Calculated properties

Ti2SSe3 (space group P21/m) | r2SCAN+rVV10 (remark: doubtful: it includes the strain energy of another functional's geometry) | ΔE relative to the Pmm2 configuration -4.953 meV per atom